When Bi4GeSe7 (space group P-3m1) is calculated with rev-vdW-DF2, the formation energy is -0.36 eV/atom. We ran MACE-MPA-0 (a learned potential that was trained on PBE), at its own relaxed structure and not DFT's on LaRh (space group Cmcm) and found that its formation energy is -0.76 eV/atom. Measurements on LaRh (Cmcm) find a formation enthalpy of -113 kJ/mol (298 K, high temperature calorimetry). When hexagonal Hf4AlGeC2 (space group P-6m2) is calculated with DFT-r2SCAN, the formation energy is -0.83 eV/atom. When monoclinic LiBaGaP2 (space group C2/m) is calculated with GAM (remark: doubtful: it includes the strain energy of another functional's geometry), the formation energy is -0.50 eV/atom. When orthorhombic HfNiAl3 (space group Pnma) is calculated with DFT-r2SCAN, the formation energy is -0.53 eV/atom. We ran DFT-r2SCAN on B1 niobium carbide and found that its formation energy is -0.64 eV/atom. Experimentally, it has a formation enthalpy of -138.9 kJ/mol, or -0.7198 eV/atom (298 K). When Nb3Sb (space group Pm-3n) is calculated with DFT (LDA) (remark: doubtful: it includes the strain energy of another functional's geometry), the formation energy is -0.28 eV/atom. We ran DFT-r2SCAN on orthorhombic Ac2Hg5 (space group Ibam) and found that its formation energy is -0.51 eV/atom.